Calculated properties

tetragonal GaNiSrGe2 [I4mm, tetragonal] | r2SCAN+rVV10 | cell volume: 188.1 Å³ | number of formula units Z: 2
NiAs-type magnesium telluride | SevenNet-0+D3(BJ) (machine-learned potential) | cell volume: 103.0 Å³ | number of formula units Z: 2
cubic AgK2SbCl6 [Fm-3m, cubic] | revPBE+D3(BJ) | cell volume: 1201 Å³ | number of atoms in the cell: 40
Mg2Cd3ZnO6 [C2] | PBEsol | cell volume (Z = 2): 405.8 Å³
tetragonal CoZr2 [I4/mcm, tetragonal] | PBE+D3 | cell volume: 212.2 Å³ | number of atoms in the cell: 12
orthorhombic Sn3PbRh2La2 [Amm2, orthorhombic] | r²SCAN | cell volume: 406.6 Å³ | number of formula units Z: 2
1T-hafnium(IV) selenide | optB88-vdW | cell volume (Z = 1): 77.18 Å³
rock-salt NaBr [Fm-3m] | PBEsol | cell volume: 208.2 Å³ | number of atoms in the cell: 8
Mn3InC [Pm-3m] | HISS | cell volume (5 atoms): 76.88 Å³ | volume per atom: 15.38 Å³
Pd4TeSe7 [P3m1] | r²SCAN | cell volume: 251.9 Å³ | number of formula units Z: 1
tetragonal GeSnO2 [P4mm, tetragonal] | PBE | cell volume: 66.80 Å³ | number of formula units Z: 1 | volume per atom: 16.70 Å³
NaCl-type cerium monosulfide | PBEsol | cell volume: 175.4 Å³ | number of formula units Z: 4 | volume per atom: 21.92 Å³
Eu2In [Pnma] | r²SCAN | cell volume: 405.7 Å³ | number of formula units Z: 4
rhombohedral NiRaBr6 [R-3m, rhombohedral] | HSE06 | cell volume (hexagonal axes): 752.7 Å³ | number of atoms in the cell: 24 | volume per atom: 31.36 Å³
ZrSn3O8 [Cm] | optPBE-vdW | cell volume: 355.6 Å³ | number of atoms in the cell: 24
tetragonal Ge5C3 [P-4m2, tetragonal] | GFN1-xTB (tight binding) | cell volume: 125.5 Å³ | number of formula units Z: 1